According to PBEsol, CGeSi2 [Pmn2_1] has a conventional cell volume (8 atoms) of 117.7 Å³. At the PBEsol level, CsF6HgMnRb [P4_2/mmc] (remark: doubtful) shows a conventional cell volume of 341.4 Å³ and a number of atoms in the cell of 20. At the r²SCAN level, Li3MgNb3O24W4Zr [R3] shows a conventional cell volume (hexagonal axes) of 1280 Å³ and a number of atoms in the cell of 108. At the PBE level, N2NbTa [P4/mmm] shows a conventional cell volume of 43.18 Å³ and a number of formula units Z of 1. According to r2SCAN+U, NbO6Ti2 [C2/m] has a conventional cell volume of 392.4 Å³ and a number of atoms in the cell of 36. At the rev-vdW-DF2 level, Mo2SeTe3 [P3m1] shows a conventional cell volume (6 atoms) of 144.4 Å³. According to r2SCAN+rVV10, simple cubic Sn has a conventional cell volume (1 atom) of 28.17 Å³ and a volume per atom of 28.17 Å³. According to EAM (force field), FeNi3 [Pmmn] has a conventional cell volume of 84.36 Å³ and a number of atoms in the cell of 8. At the HSE06 level, BiO7Y3 [Cmcm] shows a conventional cell volume (Z = 4) of 602.8 Å³. At the MACE-MPA-0 (machine-learned potential) level, Zr3NbMoWN6 [Cm] shows a conventional cell volume of 277.3 Å³ and a number of formula units Z of 2. According to TM, Ba3ZnN2O [P4/mmm] has a conventional cell volume (Z = 1) of 152.7 Å³. According to LC-ωPBE, AlKMo2O8 [P-3m1] has a conventional cell volume of 191.1 Å³ and a number of formula units Z of 1.